When ordered Si$_{0.5}$Ge$_{0.25}$Sn$_{0.25}$ [Fmm2, #42] (uniaxial strain ε = +0.5% along [001]) is calculated with r2SCAN, the computed band gap is 0.00 eV.